Calculated properties

r2SCAN run on VPd₉Bi₂ (P4/mmm) finished: average partial charge on vanadium by Bader partitioning = 1.26 e, average partial charge on palladium by Bader partitioning = -0.29 e, average partial charge on bismuth by Bader partitioning = 0.66 e
r2SCAN run on Ni5Cu2Zn5 (C2/m) finished: average partial charge on nickel by Bader partitioning = -0.20 e, average partial charge on copper by Bader partitioning = -0.06 e, average partial charge on zinc by Bader partitioning = 0.23 e
r2SCAN run on LaMnGe₃ (P6₃/mmc) finished: average partial charge on lanthanum by Bader partitioning = 1.51 e, average partial charge on manganese by Bader partitioning = 0.58 e, average partial charge on germanium by Bader partitioning = -0.70 e
r2SCAN+rVV10 run on Cs₄HgCl₆ (P4/mnc) finished: average partial charge on cesium by Bader partitioning = 0.85 e, average partial charge on mercury by Bader partitioning = 0.87 e, average partial charge on chlorine by Bader partitioning = -0.72 e
r2SCAN run on BaAg₂SnGe (I4mm) finished: average partial charge on barium by Bader partitioning = 1.28 e, average partial charge on silver by Bader partitioning = -0.30 e, average partial charge on tin by Bader partitioning = -0.21 e, average partial charge on germanium by Bader partitioning = -0.46 e
r2SCAN run on La3Ni4Sb4 (Immm) finished: average partial charge on lanthanum by Bader partitioning = 1.52 e, average partial charge on nickel by Bader partitioning = -0.46 e, average partial charge on antimony by Bader partitioning = -0.68 e
r2SCAN run on Y₆CoIr (Pmc2₁) finished: average partial charge on yttrium by Bader partitioning = 0.99 e, average partial charge on cobalt by Bader partitioning = -2.77 e, average partial charge on iridium by Bader partitioning = -3.19 e